DFT results

SrAgCuGe$_2$ (space group No. 22) was studied in MACE-MPA-0 (machine-learned potential), where its cell volume V equals 415.6 Å³ and its number of atoms in the cell equals 20.
ZrTiSb2 (space group P21) was studied in PBEsol, where its cell volume equals 165.4 Å³, its number of formula units Z equals 2 and its volume per atom equals 20.67 Å³.
B$_3$N$_2$P (space group No. 119) was studied in MACE-MPA-0+D3(BJ) (machine-learned potential) (remark: doubtful: it relaxed to a cell whose proportions differ from the given one's by over 8%), where its cell volume (Z = 2) equals 89.44 Å³.
NaV$_3$O$_6$ (space group No. 14) was studied in r²SCAN, where its unit cell volume equals 823.2 Å³ and its number of formula units Z equals 8.
SrMoSe$_4$ (space group No. 88) was studied in r²SCAN, where its cell volume (Z = 4) equals 720.5 Å³ and its volume per atom equals 30.02 Å³.
Within r²SCAN, BaSr2 (space group P63/mmc) is found to have a volume of the unit cell of 764.0 Å³, a number of formula units Z of 4 and a volume per atom of 63.67 Å³.
Na$_2$FCl (space group No. 123) was studied in LAK, where its unit-cell volume (Z = 1) equals 69.35 Å³ and its volume per atom equals 17.34 Å³.
Within PBE, HfSnS$_4$ (space group No. 82) is found to have a unit cell volume of 377.5 Å³ and a number of atoms in the cell of 12.
BaSrPd$_2$As$_2$ (space group No. 164) was studied in HSE06, where its cell volume V (6 atoms) equals 149.6 Å³.
Within r2SCAN+rVV10, ThOsI (space group No. 164) is found to have a volume of the unit cell (6 atoms) of 186.4 Å³.
Within r2SCAN+rVV10, Sr$_2$GeSiAs$_4$ (space group No. 82) is found to have a unit cell volume (16 atoms) of 410.2 Å³.
Within r²SCAN, Cr3As (space group Pm-3n) is found to have a unit cell volume of 105.0 Å³ and a number of formula units Z of 2.
Within HSE06, RuPtAl$_2$ (space group No. 123) is found to have a cell volume V of 53.96 Å³ and a number of formula units Z of 1.
ScTi$_2$InC (space group No. 123) was studied in HSE06, where its unit cell volume (Z = 1) equals 80.26 Å³.
Ni$_8$Zn$_3$GeSi$_{12}$ (space group No. 1) was studied in r²SCAN, where its volume of the unit cell (24 atoms) equals 318.0 Å³.
rock-salt ScS was studied in WC, where its cell volume equals 136.8 Å³, its number of formula units Z equals 4 and its volume per atom equals 17.10 Å³.
Within r²SCAN, Zr$_2$AuAl$_2$ (space group No. 127) is found to have a cell volume (10 atoms) of 187.9 Å³.
Within PBEsol, MnPdNiGa (space group I-4m2) is found to have a unit cell volume (8 atoms) of 103.0 Å³.
Within vdW-DF3-opt2, La$_2$CuAl$_3$ (space group No. 8) is found to have a unit cell volume (12 atoms) of 267.6 Å³.
Mg$_2$Pd$_3$Zn (space group No. 123) was studied in optB88-vdW, where its unit cell volume (6 atoms) equals 92.30 Å³ and its volume per atom equals 15.38 Å³.
Within r²SCAN, TiNb$_5$Al$_2$C$_4$ (space group No. 156) is found to have a unit cell volume of 160.3 Å³ and a number of atoms in the cell of 12.
K$_2$AuCoO$_4$ (space group No. 6) was studied in r²SCAN, where its unit cell volume (Z = 1) equals 146.3 Å³.
Within r2SCAN+rVV10, Mn$_2$Zn$_3$Sb$_4$ (space group No. 156) is found to have a unit cell volume (9 atoms) of 208.6 Å³.
Within PBEsol, Ni$_3$CdO$_7$ (space group No. 148) is found to have a volume of the unit cell (hexagonal axes) of 741.8 Å³ and a number of atoms in the cell of 66.
Within r²SCAN, Ti2VMo2 (space group I4/mmm) is found to have a cell volume of 155.9 Å³ and a number of atoms in the cell of 10.
Hf$_4$Ir$_3$RhAs$_4$ (space group No. 215) was studied in PET-OMat-S+D3(BJ) (machine-learned potential), where its volume of the conventional unit cell (12 atoms) equals 222.6 Å³ and its volume per atom equals 18.55 Å³.
Within PBE, CdBeTiPb$_2$ (space group No. 129) is found to have a cell volume of 244.2 Å³ and a number of formula units Z of 2.
Ni$_9$Pt$_2$Sb (space group No. 123) was studied in r²SCAN, where its unit cell volume equals 145.3 Å³ and its number of atoms in the cell equals 12.
Within PET-MAD-S 1.6 (machine-learned potential), CdTe (space group No. 136) is found to have a unit cell volume (8 atoms) of 296.3 Å³.
Within r²SCAN, Fe4Co (space group Fmmm) is found to have a conventional cell volume (Z = 4) of 230.4 Å³.
chalcopyrite CdSnAs$_2$ (space group No. 122) was studied in r²SCAN, where its cell volume V (16 atoms) equals 454.4 Å³ and its volume per atom equals 28.40 Å³.
Within PBEsol, InGa$_2$As$_2$Sb (space group No. 156) is found to have a unit cell volume of 159.4 Å³ and a number of atoms in the cell of 6.